Calculated properties

With DFT (r2SCAN), we obtain for Pt9Ti2Zr (space group P4/mmm, no. 123) a ρλ along the worst axis of 59.6 ×10⁻¹⁶ Ω m².
With r2SCAN+rVV10, we obtain for Ba2CuZrTe5 (space group Cmc21) a ρλ along the worst axis of 161 ×10⁻¹⁶ Ω m².
With DFT (r2SCAN), we obtain for Pd3SrSi2 (space group P6/mmm, no. 191) a ρλ along the worst axis of 18.5 ×10⁻¹⁶ Ω m².
Calculations on SnPdSc2 (space group P2_1/m, no. 11) with DFT (r2SCAN) yield a ρλ along the worst axis of 62.0 ×10⁻¹⁶ Ω m².
Calculations on RuP (space group Pnma, no. 62) with DFT (r2SCAN) yield a ρλ along the worst axis of 54.8 ×10⁻¹⁶ Ω m².
With DFT (r2SCAN), we obtain for Ag4Mg5Sr2 (space group Immm, no. 71) a ρλ along the worst axis of 20.8 ×10⁻¹⁶ Ω m².
Calculations on AgRhBa4 (space group C2/c, no. 15) with DFT (r2SCAN) yield a ρλ along the worst axis of 102 ×10⁻¹⁶ Ω m².
With DFT (r2SCAN), we obtain for Sr8IrGa2 (space group C2/m) a ρλ along the worst axis of 60.0 ×10⁻¹⁶ Ω m².
With DFT (r2SCAN), we obtain for SrZnSi (space group P63/mmc) a ρλ along the worst axis of 182 ×10⁻¹⁶ Ω m².
Calculations on Rh2GeP (space group P2_1/c, no. 14) with DFT (r2SCAN) yield a ρλ along the worst axis of 65.9 ×10⁻¹⁶ Ω m².
With DFT (r2SCAN), we obtain for In2Cu3Pt3 (space group Pmmm, no. 47) a ρλ along the worst axis of 19.2 ×10⁻¹⁶ Ω m².
Calculations on SnScLa (space group I4/mmm, no. 139) with DFT (r2SCAN) yield a ρλ along the worst axis of 79.6 ×10⁻¹⁶ Ω m² and a spin polarization P of the electric current of 71 %.
With DFT (r2SCAN), we obtain for Ag3PdLa3 (space group Imm2, no. 44) a ρλ along the worst axis of 21.6 ×10⁻¹⁶ Ω m².
Calculations on AlFeTi2 (space group P4/mmm, no. 123) with DFT (r2SCAN) yield a ρλ along the worst axis of 24.7 ×10⁻¹⁶ Ω m² and a spin polarization P of the electric current of 10 %.
With DFT (r2SCAN), we obtain for Fe3Al3Si2 (space group P-1) a ρλ along the worst axis of 128 ×10⁻¹⁶ Ω m².
Calculations on Nb2As (space group Pnma, no. 62) with DFT (r2SCAN) yield a ρλ along the worst axis of 18.1 ×10⁻¹⁶ Ω m².